Computed values

| Formula | Space group | System | Method | Remark | Result | expt. |
|---|---|---|---|---|---|---|
| rubidium plutonium chloride (Rb<sub>3</sub>PuCl<sub>7</sub>) | Cm | - | r2SCAN+rVV10 shifted to the HSE06 gap | - | refractive index at long wavelengths 1.72; electronic permittivity 2.95; refractive index at 589 nm 1.84; birefringence at long wavelengths 0.057; birefringence at 589 nm 0.198; onset of direct absorption at 1 per μm 2.20 eV | - |
| chalcopyrite CdSnAs<sub>2</sub> | - | at 300 kelvin | r2SCAN+rVV10 | - | lattice thermal conductivity 8.0 W/(m K); isotopically pure lattice thermal conductivity 8.2 W/(m K); lattice thermal conductivity in 100 nm grains 3.1 W/(m K); lattice thermal diffusivity 5.7 mm²/s; isochoric heat capacity 1.41 MJ/(m³ K); heat capacity weighted anharmonic linewidth percent of frequency 1.3 | thermal conductivity = 4 W/(m K) (298 K) |
| zirconium titanium selenide (ZrTi<sub>3</sub>Se<sub>8</sub>) | R-3m | - | r2SCAN+rVV10 | - | colour CIELAB (L*) 65; colour CIELAB (a*) 13; colour CIELAB (b*) 13; colour CIELAB (C*) 18 | - |
| intermetallic Ag<sub>2</sub>Au<sub>3</sub>Ga<sub>2</sub> | C2/m | - | r2SCAN meta-GGA | - | states at the Fermi level per eV per atom of its element (Ag 4d) 0.049; states at the Fermi level per eV per atom of its element (Au 5d) 0.076; states at the Fermi level per eV per atom of its element (Ga 4s) 0.11; states at the Fermi level per eV per atom of its element (Ga 4p) 0.33 | - |
| ZrF2 | P63/mmc | - | r2SCAN+rVV10 | - | shear modulus 45 GPa; Young's modulus 108 GPa | - |
| AgTiVO5 | C2/c | - | r2SCAN meta-GGA | - | electron density of states mass 1.2 m_e; effective density of conduction states at 300 K 3.1e+19 per cm³; distance to the next conduction band 0.35 eV; hole mass 5.6 m_e; hole density of states mass 13 m_e; effective density of valence states at 300 K 1.1e+21 per cm³ | - |
| MnAl | Pm-3m | - | LAK | - | volume 14 Å³ per atom | - |
| calcium cerium nitride (Ca<sub>4</sub>CeN<sub>4</sub>) | C2/m | - | r2SCAN meta-GGA | - | isochoric specific heat at 298 K 0.543 J/(g K) | - |
| P63/mmc NbSe2(0001) on Fm-3m ErSb(100) | - | - | r2SCAN+rVV10 | - | work of separation 0.736 J/m²; shortest distance across 2.93 Å; contact potential 1.64 eV | - |
| Tm<sub>2</sub>(C<sub>2</sub>O<sub>4</sub>)<sub>3</sub>·6H<sub>2</sub>O | P-1 | - | r2SCAN+rVV10 | - | bulk over shear modulus 2.26; longitudinal sound speed 4.35 km/s; transverse sound speed 2.29 km/s; mean sound speed 2.56 km/s; Debye temperature 362 K; minimum lattice thermal conductivity 1.1 W/(m K) | - |
| intermetallic LaInGaSn | Pmmm | - | r2SCAN meta-GGA | - | states at the Fermi level per eV per atom of its element (Sn 5s) 0.058; states at the Fermi level per eV per atom of its element (Sn 5p) 0.35 | - |
| intermetallic Fe<sub>4</sub>Rh<sub>5</sub>Pd<sub>2</sub> | C2/m | - | r2SCAN meta-GGA | - | volume 14 Å³ per atom | - |
| stannite-type Cu<sub>2</sub>HgGeS<sub>4</sub> | - | - | sX-LDA | - | calculated smallest direct gap 1.277 eV | Cu2HgGeS4 (high-temperature orthorhombic, Pmn21): band gap = 1.6 eV |
| Sc4Rh3Ir | I4/mmm | - | r2SCAN meta-GGA | - | resistivity times mean free path along worst axis 21.0 ×10⁻¹⁶ Ω m² | - |
| gadolinium niobium oxide (Gd<sub>3</sub>Nb<sub>4</sub>O<sub>3</sub>) | P2<sub>1</sub>/m | - | r2SCAN meta-GGA | - | volume 16 Å³ per atom | - |
| intermetallic BaZn<sub>2</sub>Al | Cmcm | - | DFT-LDA | doubtful: it includes the strain energy of another functional's geometry | formation energy -0.1 eV per atom | - |
| D022 TaAl<sub>3</sub> | - | +2.25% shear deformation between [100] and [001] | PET-OMAD-S (machine-learned potential) | - | lowest optical phonon at the zone centre (negative if imaginary) 169.4 cm⁻¹ | - |
| intermetallic Rh<sub>4</sub>CuAl<sub>5</sub> | P4/mmm | -1.2% equibiaxial strain in (001) | r2SCAN meta-GGA | - | lattice constant a 2.929 Å; lattice constant c 15.14 Å; density 7.801 g/cm³; mean distance to the nearest neighbour 2.563 Å; shortest distance from Rh to its first shell of neighbours 2.564 Å; longest distance from Rh to its first shell of neighbours 2.572 Å | - |
| Ge<sub>5</sub>Si<sub>2</sub>C | P3m1 | ε_[11-20] = -0.75%, uniaxial | SevenNet-0 (machine-learned potential) | - | energy relative to the unstrained cell 0.179 meV/atom; uniaxial stress, positive in tension -0.394 GPa | - |
| yttrium palladium germanide (YPd<sub>2</sub>Ge<sub>2</sub>) | I4/mmm | - | r2SCAN meta-GGA | - | interband ε2 (0.5 eV) 36; interband ε2 (0.75 eV) 33; interband ε2 (1 eV) 24; interband ε2 (1.25 eV) 18; interband ε2 (1.5 eV) 13; interband ε2 (2 eV) 9.3 | - |
| Ag<sub>2</sub>B<sub>2</sub>Se<sub>3</sub>S | C2 | at 300 kelvin | r2SCAN meta-GGA | - | frequency below which heat is carried (50%) 54 cm-1; frequency below which heat is carried (90%) 310 cm-1 | - |
| Mg3MnSe4 | Pmn21 | - | r2SCAN+rVV10 and HSE06 | signs depend on the cell's orientation | piezoelectric strain coefficient (d15) 10.2 pC/N; piezoelectric strain coefficient (d24) 10.3 pC/N; piezoelectric strain coefficient (d31) 5.1 pC/N; piezoelectric strain coefficient (d32) 5.1 pC/N; piezoelectric strain coefficient (d33) -10.7 pC/N | - |
| CoS | P4/nmm | - | r2SCAN+rVV10 | - | absorption of a small sphere in water (400 to 700 nm) 14 μm²/μm³; absorption of a small sphere in water (700 to 1350 nm) 7.1 μm²/μm³ | - |
| intermetallic VNiPt<sub>4</sub> | Cmmm | - | r2SCAN meta-GGA | - | interband ε2 (0.5 eV) 98; interband ε2 (0.75 eV) 65; interband ε2 (1 eV) 67; interband ε2 (1.25 eV) 63; interband ε2 (1.5 eV) 58; interband ε2 (2 eV) 43 | - |
| intermetallic MgGa<sub>5</sub> | Cmmm | - | r2SCAN meta-GGA | elastically unstable | density 5.77 g/cm³ | - |
| indium chromium fluoride (InCrF<sub>3</sub>) | P-1 | - | r2SCAN+U+rVV10 | - | formation energy -2.3 eV per atom | - |
| tetragonal Mo<sub>5</sub>Si<sub>3</sub> | - | - | vdW-DF-cx | - | formation energy -0.4 eV per atom | formation enthalpy = -310 kJ/mol (tetragonal, 298 K) |
| Mg5AgIn6 | Immm | - | r2SCAN meta-GGA | - | colour CIELAB (L*) 93; colour CIELAB (a*) -2; colour CIELAB (b*) -1; colour CIELAB (C*) 2 | - |
| yttrium silver telluride (YAg<sub>3</sub>Te<sub>3</sub>) | R-3 | - | r2SCAN+rVV10 and r2SCAN | - | strongest infrared line 142 cm-1; strongest infrared line's intensity 461 km/mol; total infrared intensity 1213 km/mol; highest polar longitudinal frequency 173 cm-1 | - |
| D03 Ni<sub>3</sub>Sn | - | - | r2SCAN meta-GGA | - | interband ε2 (3 eV) 6.1; interband ε2 (5 eV) 7.8 | - |
| intermetallic RhIr<sub>4</sub> | R-3m | - | r2SCAN meta-GGA | - | volume 14 Å³ per atom | - |
| silver scandium iridium oxide (AgScIr<sub>2</sub>O<sub>6</sub>) | P-1 | - | r2SCAN meta-GGA | - | density 8.94 g/cm³; energy above competing phases 25 meV/atom; cohesive energy 5.36 eV/atom; states at Fermi level 0.31 per eV per atom | - |